{"compound": "BiBr6Cs3", "space_group": "P21/c", "method": "GGA-PBE", "calculated minimum direct band gap [eV]": 3.60}